{"compound": "Y2IrSn6", "space_group": "Cmmm", "method": "r2SCAN meta-GGA", "hull distance [meV per atom]": 46, "energy of cohesion [eV per atom]": 4.40, "density of states at the Fermi level [per eV per atom]": 0.39, "bare Sommerfeld coefficient [mJ/(mol K²)]": 8.37, "density [g/cm^3]": 8.00, "SOC-corrected formation energy [eV per atom]": -0.512}
{"compound": "HfPdGe", "space_group": "P-62m", "method": "r2SCAN meta-GGA", "hull distance [meV per atom]": 37, "energy of cohesion [eV per atom]": 5.60, "density of states at the Fermi level [per eV per atom]": 0.24, "bare Sommerfeld coefficient [mJ/(mol K²)]": 1.74, "density [g/cm^3]": 11.75, "SOC-corrected formation energy [eV per atom]": -0.819}
{"compound": "VFeRhPt", "space_group": "Pmmm", "system": "at 3 GPa", "method": "PBEsol+DMFT", "γel [mJ/(mol K²)]": 19.220}
{"compound": "Y5AsS4", "space_group": "Immm", "method": "r2SCAN meta-GGA", "hull distance [meV per atom]": 3, "energy of cohesion [eV per atom]": 5.72, "density of states at the Fermi level [per eV per atom]": 0.41, "bare Sommerfeld coefficient [mJ/(mol K²)]": 9.8, "density [g/cm^3]": 4.93}
{"compound": "Ca2BN2Cl", "space_group": "Pnma", "method": "r2SCAN meta-GGA", "lattice vibrational entropy at 50 K [J/(mol K)]": 7.2, "lattice vibrational entropy at 100 K [J/(mol K)]": 33.0, "lattice vibrational entropy at 200 K [J/(mol K)]": 86.4, "lattice vibrational entropy at 298 K [J/(mol K)]": 129.0, "lattice vibrational entropy at 600 K [J/(mol K)]": 216.6, "lattice vibrational entropy at 1000 K [J/(mol K)]": 287.4}
{"compound": "CoF2", "space_group": "Pa-3", "method": "r2SCAN+U", "lattice vibrational entropy at 50 K [J/(mol K)]": 3.9, "lattice vibrational entropy at 100 K [J/(mol K)]": 16.5, "lattice vibrational entropy at 200 K [J/(mol K)]": 45.6, "lattice vibrational entropy at 298 K [J/(mol K)]": 69.3, "lattice vibrational entropy at 600 K [J/(mol K)]": 117.3, "lattice vibrational entropy at 1000 K [J/(mol K)]": 154.5, "experiment": "CoF2 (rutile, P42/mnm): standard entropy 19.59 cal/(mol K) (298 K)"}
{"compound": "CaNi3ZnAl", "space_group": "P2/m", "method": "PBEsol+DMFT", "γel [mJ/(mol K²)]": 9.216}
{"compound": "Hf2ZrNi", "space_group": "P4/mmm", "system": "(110) facet, 4.5 Å film", "method": "PBEsol+DMFT", "γel [mJ/(mol K²)]": 13.176}
{"compound": "NdGa6", "space_group": "P4/nbm", "method": "r2SCAN meta-GGA", "hull distance [meV per atom]": 0.0, "density of states at the Fermi level [per eV per atom]": 0.12, "bare Sommerfeld coefficient [mJ/(mol K²)]": 1.96, "density [g/cm^3]": 6.79}
{"compound": "Sc2Rh4Zn2B", "space_group": "I4/mmm", "method": "PBEsol+DMFT", "γel [mJ/(mol K²)]": 8.883}
{"compound": "InCo2AsP", "space_group": "Fmm2", "system": "on the lattice of MgCo2AsP", "method": "PBEsol+DMFT", "γel [mJ/(mol K²)]": 12.355}
{"compound": "Sc2TiNi9", "space_group": "P4/mmm", "method": "r2SCAN meta-GGA", "hull distance [meV per atom]": 24, "energy of cohesion [eV per atom]": 4.95, "density of states at the Fermi level [per eV per atom]": 0.68, "bare Sommerfeld coefficient [mJ/(mol K²)]": 19.3, "density [g/cm^3]": 7.66}
{"compound": "Co8Al", "space_group": "I4/mmm", "method": "PBEsol+DMFT", "γel [mJ/(mol K²)]": 113.58}
{"compound": "amorphous Si13C63N6H18 (at.%, mass density 2.643 g cm⁻³)", "method": "r2SCAN+rVV10", "remark": "a learned potential made the glass; the glass is under strong stress", "vibrational entropy S_vib at 300 K [k_B per atom]": 0.732, "ZPE [meV per atom]": 177}
{"compound": "Ba2Bi", "space_group": "Pnma", "method": "r2SCAN+rVV10", "hull distance [meV per atom]": 26, "energy of cohesion [eV per atom]": 3.33, "density of states at the Fermi level [per eV per atom]": 0.07, "bare Sommerfeld coefficient [mJ/(mol K²)]": 0.51, "density [g/cm^3]": 6.18, "SOC-corrected formation energy [eV per atom]": -0.986}
{"compound": "Ti3BO", "space_group": "Cmcm", "method": "r2SCAN, harmonic", "ω_upper/ω_lower of the lowest phonon gap (r2SCAN, 1 if none)": 1.03, "zero-point energy (r2SCAN) [meV per atom]": 64.4, "phonon entropy at 298 K calculated with r2SCAN [J/(mol K)]": 85.5}
{"compound": "Sc2MoN", "space_group": "P4/nmm", "method": "PET-MAD, harmonic, at constant volume, on a structure that the potential relaxed and DFT didn't", "harmonic heat capacity at 298 K by a learned potential [J/(mol K)]": 84.4}
{"compound": "Ca2HfPt4Ga3", "space_group": "P-4m2", "method": "r2SCAN meta-GGA", "hull distance [meV per atom]": 48, "energy of cohesion [eV per atom]": 5.15, "density of states at the Fermi level [per eV per atom]": 0.51, "bare Sommerfeld coefficient [mJ/(mol K²)]": 12.0, "density [g/cm^3]": 10.75, "SOC-corrected formation energy [eV per atom]": -0.960}
{"compound": "Na2Pt3In", "space_group": "R-3m", "method": "r2SCAN meta-GGA", "hull distance [meV per atom]": 7, "energy of cohesion [eV per atom]": 4.09, "density of states at the Fermi level [per eV per atom]": 0.37, "bare Sommerfeld coefficient [mJ/(mol K²)]": 5.28, "density [g/cm^3]": 10.9, "SOC-corrected formation energy [eV per atom]": -0.459}
{"compound": "amorphous Sn68Zn23Hf9 oxide", "method": "r2SCAN+rVV10", "remark": "a learned potential made the glass", "vibrational entropy S_vib at 300 K [k_B per atom]": 2.45, "ZPE [meV per atom]": 66.8}
{"compound": "Eu2Ru2O7", "space_group": "Fd-3m", "method": "r2SCAN meta-GGA", "hull distance [meV per atom]": 0.0, "energy of cohesion [eV per atom]": 5.51, "density of states at the Fermi level [per eV per atom]": 0.99, "bare Sommerfeld coefficient [mJ/(mol K²)]": 25.7, "density [g/cm^3]": 7.53}
{"compound": "YZrPt2", "space_group": "P21/m", "method": "r2SCAN meta-GGA", "hull distance [meV per atom]": 21, "energy of cohesion [eV per atom]": 6.55, "density of states at the Fermi level [per eV per atom]": 0.72, "bare Sommerfeld coefficient [mJ/(mol K²)]": 6.76, "density [g/cm^3]": 11.48, "SOC-corrected formation energy [eV per atom]": -1.243}
{"compound": "Ti6MnRu5", "space_group": "Immm", "method": "r2SCAN meta-GGA", "hull distance [meV per atom]": 0.0, "energy of cohesion [eV per atom]": 5.96, "density of states at the Fermi level [per eV per atom]": 0.24, "bare Sommerfeld coefficient [mJ/(mol K²)]": 7.0, "density [g/cm^3]": 8.27}
{"compound": "Ag6(AsF6)F6", "space_group": "R-3", "method": "r2SCAN meta-GGA", "hull distance [meV per atom]": 32, "energy of cohesion [eV per atom]": 3.16, "density of states at the Fermi level [per eV per atom]": 0.36, "bare Sommerfeld coefficient [mJ/(mol K²)]": 16.1, "density [g/cm^3]": 5.35}